DFT results

According to PET-OMat-S (machine-learned potential), the Ti-Co-Ga compound TiCoGa2 (space group Cmcm, no. 63) has a unit cell volume of 230.3 Å³, a number of formula units Z of 4 and a volume per atom of 14.39 Å³.